Computed values

| Formula | Space group | Method | Result |
|---|---|---|---|
| Hf3GaCN | P-3m1, no. 164 | r²SCAN | gallium electric field gradient (Vzz) -15.5 ×10²¹ V/m²; η of the EFG at Ga 0.00; Ga NQCC (absolute value) 63.9 MHz; highest NQR transition frequency for Ga 32.0 MHz; carbon electric field gradient (Vzz) 0.60 ×10²¹ V/m²; η of the EFG at C 0.00 |
| ScFeCoP2 | I-4m2, no. 119 | r²SCAN | cobalt electric field gradient (Vzz) -1.60 ×10²¹ V/m²; η of the EFG at Co 0.00; Co NQCC (absolute value) 16.3 MHz; highest NQR transition frequency for Co 3.49 MHz; phosphorus electric field gradient (Vzz) 4.25 ×10²¹ V/m²; η of the EFG at P 0.29 |
| ScIn2 | Pnma | r²SCAN | scandium electric field gradient (Vzz) -0.65 ×10²¹ V/m²; η of the EFG at Sc 0.50; Sc NQCC (absolute value) 3.43 MHz; highest NQR transition frequency for Sc 0.717 MHz |
| La12MgSi5 | Immm | r²SCAN | magnesium electric field gradient (Vzz) 0.64 ×10²¹ V/m²; η of the EFG at Mg 0.07; Mg NQCC (absolute value) 3.07 MHz; highest NQR transition frequency for Mg 0.921 MHz |
| V6SiP | Pm-3, no. 200 | r²SCAN | vanadium electric field gradient (Vzz) -2.12 ×10²¹ V/m²; η of the EFG at V 0.53; V NQCC (absolute value) 2.67 MHz; highest NQR transition frequency for V 0.555 MHz; silicon electric field gradient (Vzz) 0.00 ×10²¹ V/m²; phosphorus electric field gradient (Vzz) 0.00 ×10²¹ V/m² |
| Ca8Mg2Zn | C2/m, no. 12 | r²SCAN | magnesium electric field gradient (Vzz) -0.48 ×10²¹ V/m²; η of the EFG at Mg 0.69; Mg NQCC (absolute value) 2.30 MHz; highest NQR transition frequency for Mg 0.641 MHz; zinc electric field gradient (Vzz) 3.26 ×10²¹ V/m²; η of the EFG at Zn 0.73 |
| C15H14BrCuN3O2 | P-1 | r2SCAN+rVV10 | copper electric field gradient (Vzz) -10.2 ×10²¹ V/m²; η of the EFG at Cu 0.72; Cu NQCC (absolute value) 54.4 MHz; highest NQR transition frequency for Cu 29.5 MHz; bromine electric field gradient (Vzz) 19.5 ×10²¹ V/m²; η of the EFG at Br 0.72 |
| AgCuF4 | C2/c | r2SCAN+U | silver electric field gradient (Vzz) -23.2 ×10²¹ V/m²; η of the EFG at Ag 0.26; copper electric field gradient (Vzz) -21.6 ×10²¹ V/m²; η of the EFG at Cu 0.08; Cu NQCC (absolute value) 115 MHz; highest NQR transition frequency for Cu 57.4 MHz |